Sb2OSeS (No. 1)
functional: DFT-PBEsol
remark: doubtful: the cells may differ in a second way, such as a distortion that only some of them made, so their differences needn't come from the stated change
conventional cell volume (Z = 2): 224.0 Å³

YCu2BiO2Se2 (No. 8)
functional: DFT-HSE06
conventional cell volume (48 atoms): 807.5 Å³

ScCo4Au (No. 216)
functional: SevenNet-0 (machine-learned potential)
conventional cell volume (24 atoms): 324.1 Å³

I (elemental iodine) (No. 69)
functional: PBE+D3(BJ)
conventional cell volume (8 atoms): 325.3 Å³